With DFT (r2SCAN), we obtain for CuTe2 [Pa-3] a T_c assuming an effective Coulomb repulsion μ* of 0.10 of 2.3 K and a T_c assuming an effective Coulomb repulsion μ* of 0.16 of 1.0 K.
Calculations on tetragonal Ba2PbO4 (001) contacted by tetragonal CrO2 (100) with r2SCAN+rVV10 with HSE06 band edges (remark: this method failed a lab check: a barrier's change between two metals on one substrate) yield an n-type Schottky barrier of 1.59 eV and a p-type Schottky barrier of 0.82 eV.
Calculations on the cubic Pt (100)/hexagonal GaN (10-10) interface with r2SCAN+rVV10 (remark: this method failed a lab check: work of separation) yield a work of separation of 2.95 J m-2.
Calculations on epsilon-TaN [P-62m] with revTPSS yield a mass density of 14.30 g/cm³ and a density of states at the Fermi level of 0.09 per eV per atom. As measured, it has a density of 14.36 g/cm³ (hexagonal, theoretical density).